First-principles data

| Formula | Symmetry | Case | Method | Remark | Result |
|---|---|---|---|---|---|
| Hf7Bi | I4/mmm | - | DFT (r2SCAN) | - | 5d-projected electron count per Hf site in the occupied bands 3.1; centroid of the occupied Hf 5d PDOS (EF = 0) -1.62 eV; 6s-projected electron count per Bi site in the occupied bands 1.6; centroid of the occupied Bi 6s PDOS (EF = 0) -12.08 eV; 6p-projected electron count per Bi site in the occupied bands 3.6; centroid of the occupied Bi 6p PDOS (EF = 0) -3.97 eV |
| K2SF6 | Fm-3m | - | WC | - | CBM effective mass 1.47 m_0 |
| tetragonal La1 Mg1 Si1 | P4/nmm | - | DFT (r2SCAN) | - | logarithmic derivative of the magnetic moment with respect to volume 0.65; bulk modulus 62.0 GPa |
| Sc4AsTe4 | C2/m | - | r2SCAN+rVV10 | - | electronic DOS at the Fermi energy 0.30 per eV per atom |
| tetragonal Co8 Pd1 | I4/mmm | +3% isotropic strain within the (001) plane | PBEsol+SOC | - | average DOS within approximately ±0.2 eV of the Fermi level 1.194 states/eV per atom; largest atomic spin magnetic moment 1.719 μB; magnitude of the largest atomic orbital magnetic moment 0.080 μB |
| tetragonal Ag1 La5 Zn4 | P4/mmm | - | DFT (r2SCAN) | - | electronic DOS at the Fermi energy 0.92 per eV per atom |
| CaP7 | P21/c | - | DFT (r2SCAN) | - | elastic stiffness C44 26.5 GPa; elastic stiffness C55 39.3 GPa; elastic stiffness C66 32.8 GPa; elastic stiffness C15 7.8 GPa; elastic stiffness C25 8.2 GPa; elastic stiffness C35 4.1 GPa |
| La6Si2Te3S | C2/m | - | r2SCAN+rVV10 | - | electronic DOS at the Fermi energy 0.39 per eV per atom |
| half-Heusler ErPdSb | - | - | r2SCAN+SOC | The undoped crystal's own electrons and holes change the coefficient by 10 μV/K or more up to 10¹⁸ per cm³ at 300 K, up to 10¹⁹ at 600 K and up to 10²⁰ at 900 K, and the second set's often at heavier doping and lower temperature too. Those values hang on the gap, and on giving electrons and holes the same relaxation time. In the DFT code and without spin-orbit coupling, HSE06 gives these bands a gap of 0.43 eV | intrinsic carrier conc. (T = 300 K) 3.9e+17 cm⁻³; intrinsic carrier conc. (T = 600 K) 8.1e+18 cm⁻³; intrinsic carrier conc. (T = 900 K) 2.9e+19 cm⁻³ |
| Sr2PtTeO6 | C2/m | - | PET-OMAD-S (machine-learned potential) | - | lowest zone-centre optic mode frequency (negative when imaginary) 101.5 1/cm; average lattice thermal conductivity at 300 K 5.886 W/m-K; mean κ_lat of the monoisotopic crystal at T = 300 K 5.905 W/m-K |
| zinc-blende BeS | F-43m | Al on Be's site | r2SCAN with HSE06 band edges | - | transition level ε(1+/0) measured from the VBM 3.99 eV; transition level ε(1+/0) measured down from the CBM 0.10 eV |
| O1 Zn1 | - | substitutional S impurity at the O site paired with a substitutional Al impurity at the Zn site | hybrid DFT (HSE06) | the host may rearrange around S_O(+2) | binding energy Eb (positive = bound) for EF at the VBM -0.67 eV |